Q: What does r2SCAN + SOC give for C10H16MgO14 in P2/m?
A: The valence spin splitting is 0.00 meV, the valence spin splitting coefficient α is 0.00 eV Å, the conduction spin splitting is 0.00 meV and the conduction spin splitting coefficient α is 0.00 eV Å.

Task: estimate the r2SCAN+rVV10 result for BaAlAs2 in #71.
Answer: volume 26.6 Å³/atom